Calculated properties

Q: What does r2SCAN+rVV10 shifted to the HSE06 gap give for K₂MnGeTe₄ in I4̄2m, tetragonal?
A: The calculated absorption threshold measured from the band-gap energy is 0.49 eV, the absorption threshold for vertical transitions at α = 10 μm⁻¹ is 2.17 eV, the direct contribution to the absorption coefficient at 589 nm is 6.5 per μm and the ideal solar cell efficiency for a 0.5 μm thick absorber with direct absorption only is 20.2 %.

Task: estimate the r2SCAN+rVV10 shifted to the HSE06 gap result for Cr2Se9 in C2/c.
Answer: calculated absorption threshold measured from the band-gap energy 0.06 eV, absorption threshold for vertical transitions at α = 10 μm⁻¹ 1.96 eV, direct contribution to the absorption coefficient at 589 nm 15 per μm and ideal solar cell efficiency for a 0.5 μm thick absorber with direct absorption only 31.2 %

Task: estimate the r2SCAN+U+rVV10 shifted to the HSE06 gap result for Rb₂WBr₂Cl₄ in I4/mmm, tetragonal.
Answer: calculated absorption threshold measured from the band-gap energy 1.61 eV, absorption threshold for vertical transitions at α = 10 μm⁻¹ 3.09 eV, direct contribution to the absorption coefficient at 589 nm 0.00 per μm and ideal solar cell efficiency for a 0.5 μm thick absorber with direct absorption only 3.7 %

Task: estimate the r2SCAN shifted to the HSE06 gap + SOC result for Ba₄BiPBr₂ in P2/m, monoclinic.
Answer: calculated absorption threshold measured from the band-gap energy 0.15 eV, absorption threshold for vertical transitions at α = 10 μm⁻¹ 2.01 eV, direct contribution to the absorption coefficient at 589 nm 12 per μm and ideal solar cell efficiency for a 0.5 μm thick absorber with direct absorption only 27.3 %

Q: What does r2SCAN+rVV10 shifted to the HSE06 gap give for the silver indium telluride AgIn₃Te₄ in P4̄m2, tetragonal?
A: The calculated absorption threshold measured from the band-gap energy is 0.64 eV, the absorption threshold for vertical transitions at α = 10 μm⁻¹ is 1.61 eV, the direct contribution to the absorption coefficient at 589 nm is 15 per μm and the ideal solar cell efficiency for a 0.5 μm thick absorber with direct absorption only is 8.7 %.

Task: estimate the r2SCAN+rVV10 shifted to the HSE06 gap result for the strontium calcium tin hydride Sr₂CaSnH₂ in Cmcm, orthorhombic.
Answer: calculated absorption threshold measured from the band-gap energy 0.27 eV, absorption threshold for vertical transitions at α = 10 μm⁻¹ 1.58 eV, direct contribution to the absorption coefficient at 589 nm 54 per μm and ideal solar cell efficiency for a 0.5 μm thick absorber with direct absorption only 19.4 %

Task: estimate the r2SCAN+U shifted to the HSE06 gap result for MgCrSiO₅ in C2/c, monoclinic.
Answer: calculated absorption threshold measured from the band-gap energy 0.21 eV, absorption threshold for vertical transitions at α = 10 μm⁻¹ 2.13 eV and ideal solar cell efficiency for a 0.5 μm thick absorber with direct absorption only 23.5 %

Task: estimate the r2SCAN shifted to the HSE06 gap result for the potassium chromium telluride KCr₃Te₃ in P6₃/m, hexagonal.
Answer: calculated absorption threshold measured from the band-gap energy 0.04 eV, absorption threshold for vertical transitions at α = 10 μm⁻¹ 1.28 eV, direct contribution to the absorption coefficient at 589 nm 14 per μm and ideal solar cell efficiency for a 0.5 μm thick absorber with direct absorption only 31.7 %

Task: estimate the r2SCAN+rVV10 shifted to the HSE06 gap result for C₂HCuN₄O₂ in P2₁2₁2₁, orthorhombic.
Answer: calculated absorption threshold measured from the band-gap energy 0.09 eV, absorption threshold for vertical transitions at α = 10 μm⁻¹ 2.12 eV, direct contribution to the absorption coefficient at 589 nm 8.5 per μm and ideal solar cell efficiency for a 0.5 μm thick absorber with direct absorption only 21.0 %

Task: estimate the r2SCAN+rVV10 shifted to the HSE06 gap result for CdGa4Sb4S in R3m.
Answer: calculated absorption threshold measured from the band-gap energy 0.19 eV, absorption threshold for vertical transitions at α = 10 μm⁻¹ 2.07 eV, direct contribution to the absorption coefficient at 589 nm 12 per μm and ideal solar cell efficiency for a 0.5 μm thick absorber with direct absorption only 21.5 %

Q: What does r2SCAN+rVV10 shifted to the HSE06 gap give for KPt2Te3 in R-3m?
A: The calculated absorption threshold measured from the band-gap energy is 0.03 eV, the absorption threshold for vertical transitions at α = 10 μm⁻¹ is 1.62 eV, the direct contribution to the absorption coefficient at 589 nm is 33 per μm and the ideal solar cell efficiency for a 0.5 μm thick absorber with direct absorption only is 26.3 %.

Task: estimate the r2SCAN shifted to the HSE06 gap result for the sodium cadmium silicide Na₆CdSi₂ in C2/m, monoclinic.
Answer: calculated absorption threshold measured from the band-gap energy 0.58 eV, absorption threshold for vertical transitions at α = 10 μm⁻¹ 1.16 eV, direct contribution to the absorption coefficient at 589 nm 61 per μm and ideal solar cell efficiency for a 0.5 μm thick absorber with direct absorption only 0.6 %

Task: estimate the r2SCAN+U shifted to the HSE06 gap result for the magnesium niobium molybdenum oxide MgNbMoO₆ in P4₂nm, tetragonal.
Answer: calculated absorption threshold measured from the band-gap energy 0.30 eV, absorption threshold for vertical transitions at α = 10 μm⁻¹ 3.24 eV, direct contribution to the absorption coefficient at 589 nm 2.6 per μm and ideal solar cell efficiency for a 0.5 μm thick absorber with direct absorption only 18.2 %

Q: What does r2SCAN shifted to the HSE06 gap give for ordered Na₂AuSb₀.₅As₀.₅ in Amm2, orthorhombic?
A: The calculated absorption threshold measured from the band-gap energy is 0.28 eV, the absorption threshold for vertical transitions at α = 10 μm⁻¹ is 1.20 eV, the direct contribution to the absorption coefficient at 589 nm is 22 per μm and the ideal solar cell efficiency for a 0.5 μm thick absorber with direct absorption only is 21.7 %.

Q: What does r2SCAN shifted to the HSE06 gap give for KIrTeO₆ in Imma, orthorhombic?
A: The calculated absorption threshold measured from the band-gap energy is 0.20 eV, the absorption threshold for vertical transitions at α = 10 μm⁻¹ is 1.87 eV and the ideal solar cell efficiency for a 0.5 μm thick absorber with direct absorption only is 25.9 %.

Q: What does r2SCAN+rVV10 shifted to the HSE06 gap give for Sb3AsS6 in Pmc21?
A: The calculated absorption threshold measured from the band-gap energy is 0.19 eV, the absorption threshold for vertical transitions at α = 10 μm⁻¹ is 2.06 eV, the direct contribution to the absorption coefficient at 589 nm is 12 per μm and the ideal solar cell efficiency for a 0.5 μm thick absorber with direct absorption only is 26.9 %.

Q: What does r2SCAN+rVV10 shifted to the HSE06 gap give for the sodium technetium bromide NaTc₁₂Br₂₅ in P1̄, triclinic?
A: The calculated absorption threshold measured from the band-gap energy is 0.14 eV, the absorption threshold for vertical transitions at α = 10 μm⁻¹ is 1.98 eV, the direct contribution to the absorption coefficient at 589 nm is 11 per μm and the ideal solar cell efficiency for a 0.5 μm thick absorber with direct absorption only is 23.9 %.

Q: What does r2SCAN+rVV10 shifted to the HSE06 gap give for beta-ZrNBr?
A: The calculated absorption threshold measured from the band-gap energy is 1.21 eV, the absorption threshold for vertical transitions at α = 10 μm⁻¹ is 3.87 eV, the direct contribution to the absorption coefficient at 589 nm is 0.00 per μm and the ideal solar cell efficiency for a 0.5 μm thick absorber with direct absorption only is 1.0 %.

Task: estimate the r2SCAN+U shifted to the HSE06 gap result for the lithium magnesium nickel oxide Li₃MgNi₃O₈ in P1, triclinic.
Answer: calculated absorption threshold measured from the band-gap energy 0.11 eV, absorption threshold for vertical transitions at α = 10 μm⁻¹ 3.13 eV, direct contribution to the absorption coefficient at 589 nm 0.00 per μm and ideal solar cell efficiency for a 0.5 μm thick absorber with direct absorption only 16.7 %

Q: What does r2SCAN+rVV10 shifted to the HSE06 gap give for RbKSeS in P3m1?
A: The calculated absorption threshold measured from the band-gap energy is 0.58 eV, the absorption threshold for vertical transitions at α = 10 μm⁻¹ is 4.33 eV, the direct contribution to the absorption coefficient at 589 nm is 0.00 per μm and the ideal solar cell efficiency for a 0.5 μm thick absorber with direct absorption only is 6.4 %.

Q: What does r2SCAN shifted to the HSE06 gap give for TlBi2NpO8 in C2/m?
A: The calculated absorption threshold measured from the band-gap energy is 0.63 eV, the absorption threshold for vertical transitions at α = 10 μm⁻¹ is 2.16 eV, the direct contribution to the absorption coefficient at 589 nm is 0.53 per μm and the ideal solar cell efficiency for a 0.5 μm thick absorber with direct absorption only is 16.7 %.

Task: estimate the r2SCAN+rVV10 shifted to the HSE06 gap result for Ge2TeSe in Pmc21.
Answer: calculated absorption threshold measured from the band-gap energy 0.18 eV, absorption threshold for vertical transitions at α = 10 μm⁻¹ 1.02 eV, direct contribution to the absorption coefficient at 589 nm 93 per μm and ideal solar cell efficiency for a 0.5 μm thick absorber with direct absorption only 12.2 %

Q: What does r2SCAN+rVV10 shifted to the HSE06 gap give for K2NbBr2Cl4 in C2/m?
A: The calculated absorption threshold measured from the band-gap energy is 0.37 eV, the absorption threshold for vertical transitions at α = 10 μm⁻¹ is 1.77 eV, the direct contribution to the absorption coefficient at 589 nm is 0.20 per μm and the ideal solar cell efficiency for a 0.5 μm thick absorber with direct absorption only is 10.2 %.

Task: estimate the r2SCAN+rVV10 shifted to the HSE06 gap result for the potassium gold uranium telluride KAuUTe₃ in Cmcm, orthorhombic.
Answer: calculated absorption threshold measured from the band-gap energy 0.42 eV, direct contribution to the absorption coefficient at 589 nm 8.4 per μm and ideal solar cell efficiency for a 0.5 μm thick absorber with direct absorption only 20.9 %